First-principles data

[DFT-r2SCAN] Mg3CdS4 (P-43m), at 600 K: phononic part of the thermal conductivity = 5.7 W m-1 K-1, monoisotopic lattice thermal conductivity = 5.8 W m-1 K-1, phonon thermal conductivity for a grain size of 100 nm = 3.6 W m-1 K-1, thermal diffusivity of the lattice = 3.3 mm²/s, volumetric heat capacity at constant volume = 1.72 MJ/(m³ K), heat-capacity-weighted anharmonic phonon linewidth as a percentage of frequency = 2.4
[r2SCAN+rVV10 shifted to the HSE06 gap] Cs2LiInAs2 (Ibam): calculated blueshift of the absorption onset from the bandgap = 0.30 eV, direct optical absorption onset E_onset at 10 μm⁻¹ = 2.49 eV, α at 589 nm (direct transitions only) = 2.7 per μm, ideal solar conversion efficiency of a 0.5 micron thick PV cell without phonon-assisted absorption = 20.0 %
[DFT-r2SCAN] Sc2Ni3Be (P63/mmc), (10-12) surface, no spin: surface formation energy = 1.85 J m-2
[DFT-r2SCAN] Ba2PtAuIn4 (Amm2): Ba 5p electron count per atom (filled states) = 6.0, mean energy of the filled barium 5p states measured from the Fermi level = -14.00 eV, Pt 5d electron count per atom (filled states) = 9.1, mean energy of the filled platinum 5d states measured from the Fermi level = -3.12 eV, Au 5d electron count per atom (filled states) = 9.6, mean energy of the filled gold 5d states measured from the Fermi level = -4.96 eV